Calculated properties

HfGeO4 in Cmmm | GGA-PBE | unit cell volume 135.2 Å³ | number of formula units Z 2 | volume per atom 11.26 Å³
rhombohedral Ag3GaO3 in R32 | r²SCAN | unit cell volume (hexagonal axes) 316.2 Å³ | number of formula units Z 3
cubic MnRhCd2 in Fm-3m | GGA-PBE | unit cell volume (16 atoms) 274.9 Å³
tetragonal CaIrAl4Si2 in P4/mmm | r²SCAN | unit cell volume 143.5 Å³ | number of formula units Z 1
monoclinic Ag3PtBr2Cl6 in C2/m | r2SCAN+rVV10 | unit cell volume 564.7 Å³ | number of formula units Z 2 | volume per atom 23.53 Å³
orthorhombic Ta3FePt in Cmme | MACE-MPA-0 (machine-learned potential) | unit cell volume 651.8 Å³ | number of formula units Z 8
orthorhombic Ca2La(O2)2F3 in Cmcm | r²SCAN | unit cell volume 535.6 Å³ | number of atoms in the cell 40 | volume per atom 13.39 Å³
hexagonal NiZn2Al in P63/mmc | OFR2 | unit cell volume 107.5 Å³ | number of atoms in the cell 8 | volume per atom 13.44 Å³
monoclinic Na2CdSiSeTe3 in Cm | GGA-PBEsol | unit cell volume (16 atoms) 481.5 Å³
orthorhombic Li2SrSnTe2Se2 in Fmm2 | r²SCAN | unit cell volume 921.8 Å³ | number of atoms in the cell 32
orthorhombic Nd2Al3Ge4 in Cmce | r²SCAN | unit cell volume (36 atoms) 725.4 Å³ | volume per atom 20.15 Å³
rhombohedral CdHgSTe in R3m | r2SCAN+D3(BJ)-ATM | unit cell volume (hexagonal axes, 24 atoms) 717.3 Å³
orthorhombic BaGe in Cmcm | PET-OMat-S (machine-learned potential) | unit cell volume 272.8 Å³ | number of formula units Z 4 | volume per atom 34.10 Å³
tetragonal rutile SnO2 | SevenNet-l3i5 (machine-learned potential) | unit cell volume 75.66 Å³ | number of formula units Z 2 | volume per atom 12.61 Å³
monoclinic Au2PdCuIn2 in C2 | r²SCAN | unit cell volume (Z = 2) 214.1 Å³ | volume per atom 17.84 Å³
monoclinic K2HgSnSSe3 in Cm | PET-OMAD-S (machine-learned potential) | unit cell volume 483.5 Å³ | number of formula units Z 2
trigonal AlB2P2As in P3m1 | PET-OMAD-S (machine-learned potential) | unit cell volume (6 atoms) 90.08 Å³ | volume per atom 15.01 Å³
trigonal HfSnO in P3m1 | MACE-MPA-0 (machine-learned potential) (remark: doubtful: it relaxed to a cell whose proportions differ from the given one's by over 8%) | unit cell volume 59.05 Å³ | number of atoms in the cell 3
In2B4N5As in Cm | r2SCAN+rVV10 | unit cell volume (Z = 2) 346.6 Å³
orthorhombic TiV2As3 in Pmc21 | r²SCAN | unit cell volume 196.3 Å³ | number of atoms in the cell 12
monoclinic WMoTe4 in Pm | PBE+D3(BJ) | unit cell volume (12 atoms) 294.4 Å³ | volume per atom 24.53 Å³
BaSrInRh3O8 in R3m | r²SCAN | unit cell volume (hexagonal axes, 42 atoms) 621.0 Å³ | volume per atom 14.79 Å³
BaRuCoAs2 in I-4m2 | HSE12+SOC | unit cell volume 201.3 Å³ | number of atoms in the cell 10
trigonal GaAl2Sb2As in P3m1 | PET-OMat-S (machine-learned potential) | unit cell volume (6 atoms) 167.0 Å³
Pd | GGA-PBE | unit cell volume 61.94 Å³ | number of atoms in the cell 4
InAlTe3 in Cmc21 | PBEsol+D3(BJ) | unit cell volume (20 atoms) 607.9 Å³
shandite Rh3Sn2S2 | GGA-PBE | unit cell volume (hexagonal axes, 21 atoms) 380.2 Å³ | volume per atom 18.11 Å³
CaNi9Sn2 in P4/mbm | r²SCAN | unit cell volume (24 atoms) 323.3 Å³
Cs2HgBiCl6 in P4/mmm | GGA-PBEsol | unit cell volume (10 atoms) 332.2 Å³ | volume per atom 33.22 Å³
InBeN in P21/c | r2SCAN+D4 | unit cell volume (Z = 4) 158.5 Å³ | volume per atom 13.21 Å³
trigonal Al3Pt2 in P-3m1 | GGA-PBE | unit cell volume 81.39 Å³ | number of atoms in the cell 5 | volume per atom 16.28 Å³
ScAgTe2 in P-421m | HSE | unit cell volume 214.3 Å³ | number of atoms in the cell 8 | volume per atom 26.78 Å³